LiMgPtSb (F-43m), 121Sb Mössbauer spectrum
functional: r2SCAN meta-GGA
δ_IS (Sb, rel. to InSb): 1.33 mm/s
Sb quadrupole coupling constant: 0.00 mm/s

Ce3Al (P21/m)
functional: r2SCAN meta-GGA
absorptive part of the interband relative permittivity at 0.5 eV: 95
absorptive part of the interband relative permittivity at 0.75 eV: 71
absorptive part of the interband relative permittivity at 1 eV: 52
absorptive part of the interband relative permittivity at 1.25 eV: 40
absorptive part of the interband relative permittivity at 1.5 eV: 37
absorptive part of the interband relative permittivity at 2 eV: 27

orthorhombic Ni2CaP2 (Fmmm), on the lattice of SmNi2P2
functional: DFT (PBEsol)
mean nearest-neighbour (NN) spacing: 2.407 angstrom
average Ca-site bond length (16 nearest neighbors): 3.009 angstrom

trigonal Bi2Se (P-3m1)
functional: r²SCAN+rVV10
enthalpy of formation: -0.22 eV/atom